Computed values

1. ZrAu2 in I4/mmm: SevenNet-0 (machine-learned potential) unit cell volume (6 atoms) 115.5 Å³
2. TiO2-B: DFT (LDA) unit cell volume (24 atoms) 277.2 Å³
3. Mn in R-3m: MEAM (force field) unit cell volume (hexagonal axes) 112.4 Å³, number of atoms in the cell 9
4. AlHf4C3 in P6_3/mmc: DFT-r2SCAN unit cell volume (16 atoms) 232.1 Å³
5. Hg5MgSe3Te3 in P3m1: DFT-PBEsol (remark: doubtful) unit cell volume (Z = 1) 375.3 Å³
6. Al2Te3 in Cc: DFT-HSE06 unit cell volume 652.2 Å³, number of formula units Z 4
7. Al5CrMoLi in P4/mmm: DFT-PBEsol unit cell volume 112.1 Å³, number of atoms in the cell 8, volume per atom 14.01 Å³
8. SnGe2Te3 in P4/mmm: PET-OMat-S (machine-learned potential) unit cell volume (12 atoms) 349.0 Å³
9. BiSr2SbO6 in R-3: DFT-PBEsol unit cell volume (hexagonal axes, 30 atoms) 442.9 Å³
10. Rb2VPoSe2 in C2/m: r2SCAN+rVV10 unit cell volume (Z = 4) 859.4 Å³
11. InAuAgY in I-4m2: PET-MAD-S 1.6 (machine-learned potential) unit cell volume (8 atoms) 168.8 Å³
12. SrRh3Si2 in Imma: DFT-r2SCAN unit cell volume (24 atoms) 395.0 Å³